optB86b-vdW gives CaAgAs (space group I4/mmm) a unit cell volume (Z = 4) of 261.9 Å³.
HSE06 hybrid DFT predicts that rhombohedral SnGe4 (space group No. 160) has a unit cell volume (hexagonal axes) of 759.1 Å³, a number of formula units Z of 6 and a volume per atom of 25.30 Å³.
r2SCAN+D3(BJ)-ATM predicts that trigonal ZrPI (space group No. 156) has a unit cell volume (Z = 1) of 84.43 Å³.
PET-OMat-S (machine-learned potential) gives Mg2CoZn3 (space group R-3m) a unit cell volume (hexagonal axes, 18 atoms) of 277.1 Å³.
r2SCAN meta-GGA predicts that tetragonal Mg5S4Te (space group No. 87) has a cell volume V (20 atoms) of 386.0 Å³.
DFT (PBEsol) gives tetragonal CaLa2ThN4 (space group No. 139) a unit cell volume of 277.3 Å³, a number of formula units Z of 2 and a volume per atom of 17.33 Å³.
DFT (PBEsol) gives TiTaCN (space group R3m) a unit cell volume (hexagonal axes, Z = 3) of 122.5 Å³.
r2SCAN meta-GGA gives VNi2Ga (space group P4/mmm) a unit-cell volume of 47.23 Å³ and a number of formula units Z of 1.
r2SCAN meta-GGA predicts that trigonal Ba3CdTe2O9 (space group No. 164) has a unit-cell volume of 227.7 Å³ and a number of formula units Z of 1.
r2SCAN meta-GGA predicts that tetragonal LiTi2WIn2 (space group No. 123) has a volume of the unit cell of 106.4 Å³ and a number of formula units Z of 1.
GFN1-xTB (tight binding) gives cubic In4As3P (space group No. 215) a unit cell volume of 221.2 Å³, a number of formula units Z of 1 and a volume per atom of 27.66 Å³.
DFT (PBEsol) gives tetragonal Ge5Si3 (space group No. 115) a conventional cell volume of 173.4 Å³ and a number of atoms in the cell of 8.